Simulation summary

Task: estimate the r²SCAN result for TiFe4Ni15 (P4/mmm, #123).
Answer: unit cell volume 219.4 Å³, number of formula units Z 1 and volume per atom 10.97 Å³

Task: estimate the r²SCAN result for MgAl2Te4 (I-4, #82).
Answer: unit cell volume (14 atoms) 460.7 Å³

Q: What does r²SCAN give for NbBe2H9 (P1, #1)?
A: The unit cell volume (Z = 1) is 98.16 Å³.

Task: estimate the PBE result for Ag3In (P-6m2, #187).
Answer: unit cell volume 78.10 Å³, number of formula units Z 1 and volume per atom 19.52 Å³

Task: estimate the MACE-MPA-0 (machine-learned potential) result for LaMnRuP2 (F222, #22).
Answer: unit cell volume (60 atoms) 994.6 Å³

Task: estimate the r2SCAN+U result for FeF3 (Cmmm).
Answer: unit cell volume (Z = 4) 247.7 Å³ and volume per atom 15.48 Å³

Q: What does MACE-MPA-0 (machine-learned potential) give for SrCaYAgSe4 (P2/m, #10)?
A: The unit cell volume is 214.4 Å³ and the number of atoms in the cell is 8.

Q: What does HSE06 give for Mg2La2Bi2O (I4/mmm, #139)?
A: The unit cell volume is 339.7 Å³ and the number of formula units Z is 2.